wurtzite indium mononitride (#186) by r2SCANh → Θ_D 393 K [experiment: Debye temperature = 660 K (298 K)]
monoclinic Ga₂TeS₂ (#9), vacant Ga site (Va_{Ga}), 4a site, fractional coordinates 0, 0.07, 0, growth limit where the defect forms most readily by r2SCAN+rVV10 with HSE06 band edges (remark: further charges may be stable) → formation energy (E_F = E_g/2) 1.88 eV
orthorhombic HfCrB₂ (#38) by r2SCAN → Cr NQCC (absolute value) 9.73 MHz, highest-frequency Cr NQR line 4.96 MHz
C7H14O2Cl2 (P1) by HSE06 → calculated E_gap 6.58 eV